DFT results

- FrYC2O6 (space group C2/c, monoclinic): r2SCAN meta-GGA electron density-of-states effective mass 1.1 m₀, effective conduction band density of states (300 K) 3.1e+19 cm^-3, energy distance from the lowest conduction band to the next 0.25 eV, mh 3.0 m₀, mh* (DOS) 4.8 m₀, hole effective density of states (Nv) at 300 K 2.7e+20 cm^-3
- C8H24Cu5N34 (space group P-1, triclinic): r²SCAN+rVV10 formation energy from the elements 0.18 eV/atom
- AcLaLi4K2As4 (space group C2/m, monoclinic): HSE06 hybrid DFT calculated direct band gap 1.506 eV
- Al0.6875Ga0.3125N/GaN on GaN(10−10): HSE06 + spin-orbit coupling conduction band step from Al0.6875Ga0.3125N to GaN -0.695 eV, calculated Eg(Al0.6875Ga0.3125N) 4.28 eV, calculated Eg(GaN) 3.22 eV
- ordered Cd0.5Hg0.5Se0.25Te0.75 (space group P3m1, trigonal): r2SCAN meta-GGA ρ 6.648 g/cc, average nearest-neighbor distance ⟨dNN⟩ 2.777 Å, lattice parameter a 4.579 Å, c-axis length 14.96 Å, mean bond length between the Hg site and its 4 nearest neighbours 2.806 Å
- C20H28N4NiO14 (space group P-1, triclinic): r²SCAN+rVV10 electron effective mass 13.00 m₀
- Mn3WO6 (space group R-3): Boltzmann equation in r²SCAN+U off-diagonal share of the phonon thermal conductivity at 300 K in an r2SCAN+U BTE calculation 33.33 %, average phonon linewidth-to-frequency ratio at 300 K from the Boltzmann transport equation with r2SCAN+U 6.05 %
- BiCs2OF5 (space group I4mm, tetragonal): DFT (PBEsol) softest optical mode frequency at q = 0 (negative if unstable) 20.10 cm^-1, direction-averaged optical dielectric constant 2.330, n_avg (long-wavelength limit, mean over directions) 1.526, optical birefringence (extraordinary minus ordinary) 0.032
- Pb3ZrPd2 (space group Fmm2, orthorhombic): HSEsol density of states within about 0.2 eV of the Fermi energy 0.380 states/eV per atom
- Pb2SrCs2Se4 (space group C2/m, monoclinic): r2SCAN meta-GGA softest optical mode frequency at q = 0 (negative if unstable) 26.71 cm^-1
- AuNa3Te2 (space group I4_132, cubic), +3.6% uniaxial strain along [111], other dimensions held: r2SCAN meta-GGA calculated direct band gap 2.521 eV
- Sn2HfS4 (space group Pnma, orthorhombic), carriers: electrons: HSE06 hybrid DFT HSE06 electron effective mass along the lightest direction 0.23 m₀, HSE06 electron effective mass along the heaviest direction 10.27 m₀, assured electron density-of-states effective mass (HSE06) 2.36 m₀, HSE06 conduction-band complexity factor 6.7, assured electron Fermi-surface complexity factor Nv*K* at the HSE06 level 6.7, minimum vertical separation between the two lowest conduction bands near the CBM (HSE06) 0.00 eV
- junction between GaSb and Al0.9375Ga0.0625As0.4375Sb0.5625 (substrate: Al0.9375Ga0.0625As0.4375Sb0.5625(001)): HSE06 + spin-orbit coupling conduction band step from GaSb to Al0.9375Ga0.0625As0.4375Sb0.5625 -0.0105 eV, valence band step from Al0.9375Ga0.0625As0.4375Sb0.5625 to GaSb 0.824 eV, calculated Eg(GaSb) 0.702 eV, calculated Eg(Al0.9375Ga0.0625As0.4375Sb0.5625) 1.52 eV
- TiAl3(001) on top of GaSb(100): r²SCAN+rVV10 shortest distance across the interface 2.64 Å
- In2Ca3P4 (space group Pnnm, orthorhombic): r2SCAN meta-GGA √⟨u_a²⟩ of Ca at 298 K 0.134 Å, rms displacement u_rms of Ca along [010] at T = 298 K 0.098 Å, root mean square atomic displacement (Ca, ∥ c, 298 K) 0.093 Å, √⟨u_a²⟩ of In at 298 K 0.096 Å, rms displacement u_rms of In along [010] at T = 298 K 0.086 Å, root mean square atomic displacement (In, ∥ c, 298 K) 0.092 Å
- W3V2C2N3 (space group P-6m2, hexagonal): DFT (PBEsol) formation energy from the elements -0.58 eV/atom
- Zr3Ge (space group P4_2/n, tetragonal), dilute Ti solute: r2SCAN meta-GGA (remark: it replaces Zr; with a chemical potential of 0.0 eV for the replaced atom) enthalpy of solution from the pure element 0.20 eV
- pseudowollastonite-type BaGeO3, interstitial H atom (H_i), in the growth that favours it most: r²SCAN with HSE06 band edges defect formation energy at the valence band maximum (q = +1) -2.34 eV, defect formation energy at the valence band maximum (q = -1) 5.61 eV
- In4PdIrSr2 (space group Amm2, orthorhombic): r2SCAN meta-GGA shear modulus 28.3 GPa, Young modulus 72.8 GPa, Poisson's coefficient ν 0.28, ρ 7.91 g/cc, bulk modulus (K) 53.0 GPa, universal anisotropic index 0.94
- BaCaMg2Ge2 (space group P-3m1): r2SCAN meta-GGA (remark: metallic, and in good metals electrons carry most of the heat) B/G ratio 1.35, speed of longitudinal sound waves 4.65 km/s, S-wave velocity VS 2.84 km/s, vm 3.14 km/s, θD 313 K, κ_min 0.65 W/(m·K)
- marcasite FeTe2: r2SCAN meta-GGA static dielectric constant ε0 26.9
- Al4NiCuRh6 (space group I4/mmm, tetragonal), -1.2% biaxial strain in the (001) plane: PBEsol+DMFT largest persistent d-electron local moment in the paramagnet 0.747 Bohr magnetons, instantaneous d-shell moment (maximum over sites) 1.148 Bohr magnetons
- CsSiP2O7F (space group P2_1, monoclinic), at 300 K: r2SCAN meta-GGA intragrain lattice thermal conductivity along a for a grain size of 100 nm 3.4 W/(m·K), lattice contribution to the thermal conductivity along b within one grain of size 100 nm 1.5 W/(m·K), intragrain lattice thermal conductivity along c for a grain size of 100 nm 0.54 W/(m·K)
- CuNi2Hf (space group I4/mmm, tetragonal): r2SCAN meta-GGA spectral width of the indefinite-permittivity range 0.00 eV, interband ε2 averaged over 800–2500 nm 19
- Sc2I3Cl (space group C2/m): r²SCAN+rVV10 mean atomic volume 31.3 A^3/atom
- Sn4Ga2Ca3 (space group C2/m, monoclinic): r2SCAN meta-GGA formation energy from the elements -0.50 eV/atom
- PtCo4Ti3 (space group R-3m, rhombohedral): rMS-RPBEl mean atomic volume 12.7 A^3/atom
- AuBaO2 (space group C2/m, monoclinic), at 600 K: r2SCAN meta-GGA cutoff frequency for 50% of the phonon heat transport 51 cm^-1, cutoff frequency for 90% of the phonon heat transport 318 cm^-1
- PdSr2F6 (space group Cmce, orthorhombic): r2SCAN meta-GGA one-dimensional rms displacement of Sr atoms at 0 K 0.040 Å, one-dimensional rms displacement of Pd atoms at 0 K 0.037 Å, one-dimensional rms displacement of F atoms at 0 K 0.065 Å
- Cu3PtHf2 (space group P4mm, tetragonal): r2SCAN meta-GGA average net Bader charge per Hf atom 1.63 e, average net Bader charge per Pt atom -1.44 e, average net Bader charge per Cu atom -0.60 e
- ZnSc3C (space group P6_3/m, hexagonal): PBEsol+U density of states within about 0.2 eV of the Fermi energy 0.749 states/eV per atom
- Ba2MnB2O6 (space group R-3m, rhombohedral), at 300 K: r²SCAN+U κL,a 1.7 W/(m·K), b-direction phonon thermal conductivity kph 1.7 W/(m·K), κL along c 1.0 W/(m·K)